Computed values

AgPdF₆ (P-1) by r2SCAN → C11 52.9 GPa, C12 17.7 GPa, C13 31.0 GPa, C22 56.6 GPa, C23 35.1 GPa, C33 73.7 GPa
PrPt₃B (P4mm) by r2SCAN → C11 257 GPa, C12 157 GPa, C13 139 GPa, C33 260 GPa, C44 57.7 GPa, C66 113 GPa
Y₃Mg₃Ir₂Zn (P-62m) by r2SCAN → C11 124 GPa, C12 58.0 GPa, C13 68.2 GPa, C33 117 GPa, C44 41.3 GPa
Sc₄Mg (I4/mmm) by r2SCAN → C11 104 GPa, C12 12.4 GPa, C13 44.8 GPa, C33 64.9 GPa, C44 56.3 GPa, C66 20.8 GPa
Y8AsTe4S3 (R-3m) by r2SCAN+rVV10 → C11 138 GPa, C12 41.5 GPa, C13 56.0 GPa, C33 130 GPa, C44 62.6 GPa, C14 -24.3 GPa
Mg2In (Immm) by r2SCAN → C44 16.9 GPa, C55 18.3 GPa, C66 13.9 GPa
Fe₃PdP₈ (P2/m) by r2SCAN → C11 382 GPa, C12 138 GPa, C13 78.4 GPa, C22 222 GPa, C23 52.1 GPa, C33 441 GPa
C₁₂H₁₄Cl₂N₂O₈ (P-1) by r2SCAN+rVV10 → C45 0.9 GPa, C46 2.1 GPa, C56 -2.5 GPa
Ca₄GaSn₃ (Pmm2) by r2SCAN → C11 88.9 GPa, C12 20.3 GPa, C13 24.1 GPa, C22 77.3 GPa, C23 20.1 GPa, C33 84.9 GPa
MgCr2O2(PO4)2 (P1) by r2SCAN+U → C44 99.2 GPa, C55 79.1 GPa, C66 45.8 GPa, C14 13.0 GPa, C15 -1.6 GPa, C16 -8.2 GPa
CaYPt2In4 (Amm2) by r2SCAN → C44 31.2 GPa, C55 45.3 GPa, C66 68.5 GPa
AgNiF₃ (Pnma) by r2SCAN+U → C44 29.5 GPa, C55 19.0 GPa, C66 29.7 GPa
TaNbV₂O₆ (R3) by r2SCAN+U → C11 250 GPa, C12 122 GPa, C13 156 GPa, C33 264 GPa, C44 105 GPa, C14 -25.5 GPa
Hf₂ZrGa (P4/mmm) by r2SCAN → C11 167 GPa, C12 86.4 GPa, C13 81.4 GPa, C33 165 GPa, C44 78.0 GPa, C66 90.6 GPa
C₂H₈I₂N₄S₂ (C2/c) by r2SCAN+rVV10 → C44 11.8 GPa, C55 8.5 GPa, C66 6.3 GPa, C15 -0.2 GPa, C25 3.5 GPa, C35 6.2 GPa
AgZnAl₄ (C2/m) by r2SCAN → C11 147 GPa, C12 81.0 GPa, C13 65.2 GPa, C22 151 GPa, C23 48.2 GPa, C33 171 GPa
LaZrCo (P4/nmm) by r2SCAN → C11 120 GPa, C12 66.7 GPa, C13 61.6 GPa, C33 124 GPa, C44 20.6 GPa, C66 43.7 GPa
C₁₂H₁₀Cl₂Cu₂N₂ (P2₁/c) by r2SCAN+rVV10 → C44 5.2 GPa, C55 4.2 GPa, C66 2.5 GPa, C15 0.3 GPa, C25 -2.1 GPa, C35 1.7 GPa
Pt2Sc2O7 (Fd-3m) by r2SCAN → C11 394 GPa, C12 142 GPa, C44 110 GPa
Y₃Cu₄Sn₂Si₂ (Immm) by r2SCAN → C11 197 GPa, C12 61.5 GPa, C13 58.6 GPa, C22 177 GPa, C23 52.4 GPa, C33 192 GPa
Hf₂Pd (I4/mmm) by r2SCAN → C11 238 GPa, C12 87.9 GPa, C13 122 GPa, C33 161 GPa, C44 73.4 GPa, C66 62.4 GPa
V₂Se₃ (P-1) by r2SCAN → C11 129 GPa, C12 42.7 GPa, C13 40.3 GPa, C22 125 GPa, C23 40.4 GPa, C33 107 GPa
YbFeGe (C2/m) by r2SCAN → C46 11.8 GPa
FeV₃O₈ (P-1) by r2SCAN+U → C45 -13.2 GPa, C46 -2.4 GPa, C56 -4.3 GPa